First-principles data

DFT-r2SCAN predicts that Mg2CdS3 [Fdd2] has a unit cell volume of 2258 Å³ and a number of atoms in the cell of 96.
rev-vdW-DF2 predicts that chalcopyrite cadmium silicon diarsenide [I-42d, no. 122] has a unit-cell volume (16 atoms) of 387.7 Å³ and a volume per atom of 24.23 Å³.
r2SCAN+rVV10 gives tetragonal CeBiOS2 [P4/nmm, no. 129] a unit cell volume (Z = 2) of 217.0 Å³.
DFT-r2SCAN gives TlPb2Te2Cl [I4/mmm] a cell volume of 418.4 Å³ and a number of atoms in the cell of 12.
DFT-r2SCAN gives orthorhombic VI2 (vanadium(II) iodide) [Pnnm, no. 58] a unit cell volume of 191.0 Å³ and a number of atoms in the cell of 6.
SevenNet-0 (machine-learned potential) predicts that orthorhombic FeCoNi5 [Imm2, no. 44] has a cell volume V (Z = 2) of 153.1 Å³.
SCAN predicts that Si (elemental silicon) has a cell volume of 160.4 Å³ and a number of atoms in the cell of 8.
DFT-PBE predicts that tetragonal Mn2B (dimanganese boride) [I4/mcm, no. 140] has a volume of the conventional unit cell of 106.2 Å³, a number of atoms in the cell of 12 and a volume per atom of 8.850 Å³.
DFT-PBEsol predicts that cubic Ni2ZnSb [Fm-3m, no. 225] has a volume of the unit cell of 215.7 Å³ and a number of formula units Z of 4.
SevenNet-0 (machine-learned potential) gives trigonal GaInSb2 [P3m1, no. 156] a unit cell volume of 133.1 Å³, a number of formula units Z of 1 and a volume per atom of 33.29 Å³.
DFT (LDA) predicts that Ag2ZnF5 [Cmcm] has a cell volume of 470.4 Å³ and a number of formula units Z of 4.
r2SCAN+rVV10 gives tetragonal AgSn4Se5 [I4/m, no. 87] a cell volume V of 502.8 Å³ and a number of formula units Z of 2.
r2SCAN+rVV10 gives monoclinic AcGeN [C2/m, no. 12] a cell volume V of 257.8 Å³, a number of formula units Z of 4 and a volume per atom of 21.48 Å³.
DFT (LDA) predicts that cubic CsTlF3 [Fm-3m, no. 225] has a volume of the conventional unit cell (Z = 8) of 810.9 Å³.
r2SCAN+rVV10 gives orthorhombic BaHfSe3 [Pnma, no. 62] a cell volume V (20 atoms) of 552.4 Å³ and a volume per atom of 27.62 Å³.
PET-MAD-S 1.6 (machine-learned potential) predicts that trigonal Si3CGe2 [P3m1, no. 156] has a unit cell volume (6 atoms) of 104.2 Å³.